molybdenum-zinc-nitrogen glass (57 at.% Mo, 19 at.% Zn and 24 at.% N) by r²SCAN (remark: a learned potential made the glass) => ρ 8.695 g/cc, mean coordination number ⟨r⟩ 10.46, average distance between bonded atoms 2.676 Å, energy of formation -0.025 eV/atom
Si27.3Sr11.7O50N11 glass by r2SCAN+rVV10 (remark: a learned potential made the glass) => harmonic heat capacity at 500 K 0.739 J/(g K), harmonic heat capacity at 600 K 0.781 J/(g K)
BaZnZr2N4 (barium zinc zirconium nitride) (Cmcm) by r²SCAN (remark: has imaginary modes) => high-frequency dielectric constant ε∞ 8.56, refractive index 2.93, birefringence magnitude 0.205, normal-incidence reflectance below the band gap 0.241, αel 19.0 Å³ per formula unit, maximum polar LO phonon wavenumber 752 1/cm
strontium metaniobate(20-1) surface (C2/m), O-terminated, with Nb beneath, from the bulk band edges by r²SCAN => CBM depth below vacuum 5.47 eV
Nb2Ir2GaSb (niobium iridium gallium antimonide) (I-42d), tin substituting for antimony, under the most favorable growth conditions for the defect by r2SCAN with HSE06 band edges => defect formation energy at mid-gap 0.19 eV
Ca2Co14B (calcium cobalt boride) (P4_2/mnm) by r²SCAN => mass density 7.06 g/cc, crystal binding energy relative to isolated atoms 4.51 eV/atom, DOS at EF 0.59 per eV per atom
Mg2 N4 Si1 Sn1 (I-42m) by PBEsol => lowest zone-centre optic mode frequency (negative when imaginary) 201.1 1/cm, orientationally averaged electronic relative permittivity εr,∞ 5.382, isotropic average of the lattice thermal conductivity tensor at 300 K 45.37 W/mK, κ_lat ⊥ c at 300 K 48.67 W/mK, c-axis component of the lattice thermal conductivity tensor at 300 K 38.75 W/mK, isotopically pure lattice thermal conductivity κ_pure at 300 K, averaged over x, y and z 50.40 W/mK
Cd4ZnO5 (I4) by r²SCAN => bulk-to-shear modulus ratio 2.79, vl 5.20 km s⁻¹, shear wave velocity 2.56 km s⁻¹, Debye velocity 2.87 km s⁻¹, θ_Debye 370 K, minimum lattice contribution to the thermal conductivity 1.1 W/mK
wurtzite-stannite Cu2MgSiSe4, chromium substituting for magnesium by DD-RSH-CAM => zero-phonon line for hole capture in charge state -1 2.20 eV, reorganization energy for hole capture by the q = -1 defect 0.15 eV, peak emission energy Eem for hole capture at charge -1 (if radiative) 2.05 eV
Co2 Ge3 O12 Sb1 (Cmm2) by r2SCAN+U => bulk modulus B0 235 GPa
NiAg8 (I4/mmm) by vdW-DF-cx => computed E_gap 0.00 eV
NbW4Mo3 (Pmmm) by r²SCAN => average Bader charge of Nb 0.76 e, average Bader charge of W -0.22 e, average Bader charge of Mo 0.05 e